DFT results

The (10-1) face of Ba2GaSnAs (space group P2_1/m) (terminated by Sn over Ba) was studied in r2SCAN+rVV10, where its outward relaxation of surface Sn atoms relative to the slab center equals -0.30 Å.

Within r2SCAN with HSE06 band edges, a chlorine dopant on an oxygen site in Hf3SiO8 (space group I-42m) (8i site at (0.2, 0.2, 0.42), under the growth conditions most favorable for the defect) (remark: further charges may be stable) is found to have a midgap formation energy of 1.02 eV.

Within r2SCAN+rVV10, LiSr2LaTe4 (space group P2/m) is found to have an abs(CQ) for La of 25.2 MHz and a highest ν_NQR(La) of 5.38 MHz.

Within DFT-r2SCAN, Sc9B (space group P-3m1) (remark: the magnetic order is undecided) is found to have a max. atomic moment of 0.56 μB, a magnetisation μ0M of 0.28 T, a magnitude of the spin polarization at the Fermi level of 13 % and an energy advantage of parallel spin alignment over the best alternative arrangement of 1 meV per magnetic atom.

Within DFT-r2SCAN, Y2OS2 (space group P2_1/c) (calculated at 600 K) is found to have a lattice thermal conductivity κL of 2.1 W m-1 K-1, a lattice thermal conductivity κ_pure of isotopically pure material of 2.1 W m-1 K-1, a lattice thermal conductivity at a crystallite size of 100 nm of 1.8 W m-1 K-1, a thermal diffusivity of the lattice of 1.0 mm²/s, a constant-volume heat capacity of 2.07 MJ/(m³ K) and an anharmonic linewidth/frequency (heat-capacity-weighted, %) of 3.2.

HgGeSe (space group Pmn2_1) was studied in r2SCAN and r2SCAN+rVV10, where its max. polar LO freq. equals 236 1/cm.

Within DFT-HSE06, the (100) face of ordered Hg0.5Cd0.5Te (space group P-4m2) (terminated by HgTe over CdTe, from the bulk band edges) is found to have a surface electron affinity χ of 4.83 eV.

A tin antisite on the zinc site in kesterite Ag2ZnSnTe4 (optimal growth conditions for forming the defect) was studied in r2SCAN+rVV10 with HSE06 band edges (remark: further charges may be stable), where its midgap formation energy equals 1.18 eV.

Within DFT-r2SCAN, NbFeCoSi (space group F-43m) is found to have a bulk elastic modulus of 234 GPa.

La2YRh4Sn3 (space group P-4m2) was studied in DFT-r2SCAN, where its ρλ along the worst axis equals 38.7 ×10⁻¹⁶ Ω m².

Within DFT-r2SCAN, Mg3In2Ga2 (space group C2/m) is found to have a L* value of 93, a colour parameter a* of 0.00, a CIELAB yellow-blue coordinate b* of -1 and a C* of 1.

ordered LiCl0.5I0.5 (space group I-42d) ((001) in-plane biaxial strain of +3%) was studied in GW (G₀W₀@r2SCAN), where its calculated Eg equals 6.91 eV.

CoZnGa2 (space group P4_2/mnm) was studied in DFT-r2SCAN, where its calculated Eg equals 0.00 eV.

A phosphorus dopant on a sulfur site in ordered BeSe0.5S0.5 (space group I-42d) (optimal growth conditions for forming the defect) was studied in r2SCAN with HSE06 band edges, where its formation energy at the VBM for charge state +3 equals 2.06 eV, its formation energy at the VBM for charge state +2 equals 1.57 eV, its formation energy at the VBM for charge state +1 equals 1.12 eV, its formation energy at the VBM for charge state 0 equals 1.28 eV and its formation energy at the VBM for charge state -1 equals 2.48 eV.

V3PdN (space group Pm-3m) was studied in WC, where its N(E) within ~0.2 eV of EF equals 0.960 states/eV per atom.

Ti8CoAg3 (space group P4/mmm) was studied in DFT-r2SCAN, where its principal component of the electric field gradient at the cobalt site equals -0.54 ×10²¹ V/m², its EFG asymmetry parameter η at the Co site equals 0.00, its abs(CQ) for Co equals 5.51 MHz and its highest ν_NQR(Co) equals 1.18 MHz.